Simulation summary

Compound & Symmetry & Case & Functional & Remark & Calculated bandgap energy [eV] & measured \\
\hline
Al4Co2Zn3O12 & C2/m & - & HSE06 hybrid DFT & - & 4.41 & - \\
rocksalt EuSe & Fm-3m & - & HSE06 hybrid DFT & - & 0.95 & optical gap = 1.8 eV (fcc, 4f to 5d t2g gap) \\
InBP2 & P3m1 & (11-20) surface, 3.6 Å slab & HSE06 hybrid DFT & - & 1.58 & - \\
AgBa2P & R-3m & - & HSE06 hybrid DFT & - & 1.19 & - \\
Na2AgMnBr6 & P1 & - & HSE06 hybrid DFT & - & 0.00 & - \\
MgCaS2 & Cmcm & (001) surface, 16.4 Å slab & HISS & - & 4.64 & - \\
Co4TeO8 & P-1 & - & HSE06 hybrid DFT & - & 2.25 & - \\
LiRbCl2 & Cmcm & - & r²SCAN+rVV10 & - & 5.85 & - \\
Ga4Co3Ti & P4/mmm & - & HSE06 hybrid DFT & - & 0.00 & - \\
GdLiFr2At6 & Fm-3m & - & HSE06 hybrid DFT & - & 3.36 & - \\
ZnSr2O3 & Imm2 & at the lattice parameters of Sr2CdO3 & HSE06 hybrid DFT & - & 3.20 & - \\
CuLaSb & I4_1md & - & HISS & - & 0.00 & - \\
CsGeSeS2 & P1 & - & DD-RSH-CAM & - & 3.69 & - \\
WGaScO6 & P-31c & - & HSE06 hybrid DFT & - & 4.13 & - \\
Mo2DySbO9 & C2/c & - & HSE06 hybrid DFT & 4f levels left out & 4.22 & - \\
Pt3TiS3Se5 & P3m1 & - & MS0 & doubtful: so small a gap may close between the k-points & 0.07 & - \\
Cs2Sr2AsBi & P4mm & - & r²SCAN+D3(BJ)+SOC & - & 1.04 & - \\
Ba2TeCl2 & Pnma & - & HSE06 hybrid DFT & - & 2.45 & - \\
GaK3Te3 & P2_1/c & - & HSE06 hybrid DFT & - & 2.33 & - \\
AuNb4SiC2 & P-6m2 & - & r2SCAN meta-GGA & - & 0.00 & - \\
HgGeSb2 & R-3m & at the lattice parameters of InGeSb2 & WC & - & 0.00 & - \\
PdTl2F3I & Amm2 & at the lattice parameters of Cs2PdF3I & HSEsol & - & 2.07 & - \\
In2MnGeO6 & R3 & - & HSE06 hybrid DFT & - & 2.03 & - \\
SrNiF6 & R-3m & - & GW (G0W0 from r²SCAN) & - & 4.90 & - \\
K3SbTe3 & P2_13 & - & HSE06 hybrid DFT & - & 2.40 & - \\
TlY2RbTe4 & P-6m2 & - & SCAN & - & 1.50 & - \\
In3AuAs4 & I-42m & - & HSE06 hybrid DFT & - & 0.00 & - \\
Kr & Fm-3m & at 3 GPa & HSE06+D3 & - & 8.94 & Kr (solid) at ambient pressure: band gap = 11.6 eV (ionization to conduction band bottom) \\
SnW2S3Se3 & Cm & - & HSE06+D3(BJ) & - & 0.93 & - \\
C5H5F5O2Zn & P-1 & - & HSE06 hybrid DFT & - & 4.41 & - \\
Ga3InN2As2 & P3m1 & - & HSE06 hybrid DFT & - & 0.00 & - \\
Ni8Mo & I4/mmm & (100) surface, 3.7 Å slab & HISS & - & 0.00 & - \\